First-principles data

Formula  Symmetry  Case  Method  Result
(100)-oriented ordered Ge0.25Si0.75 surface  P-4m2  terminated by half a layer of Si, with GeSi beneath, from the bulk band edges  r2SCAN meta-GGA  surface electron affinity (EA) 4.69 eV
(010)-oriented Pt3S2Se2Te2 surface  Cm  3.8 Å thin film  DFT (PBEsol)  surface electron affinity (EA) 4.78 eV
ZrSnS4  -  two-dimensional (2D) nanosheet  DFT (PBEsol)  electron affinity (EA) 6.30 eV
(101)-oriented La2MgO4 surface  I4/mmm  MgO-terminated, with O beneath, from the bulk band edges  HSE06 hybrid DFT  surface electron affinity (EA) 2.09 eV
(011)-oriented C28H28Br2Cd2N4O10 surface  P-1  H-terminated, with H and H beneath, from the bulk band edges  HSE06 hybrid DFT  surface electron affinity (EA) 2.28 eV
(100)-oriented ordered SrMg0.5Zn0.5Bi2 surface  I-4m2  4.5 Å thin film  DFT (PBEsol)  surface electron affinity (EA) 3.68 eV
Ag2VO(P2O7)  P21/c  (011) facet, terminated by half a layer of O, with half a layer of O and Ag2O beneath, from the bulk band edges  r2SCAN+U  surface electron affinity (EA) 4.31 eV
CdGa2HfO6  P-3m1  (10-10) surface, 5.9 Å film  HSE06 hybrid DFT  surface electron affinity (EA) 3.59 eV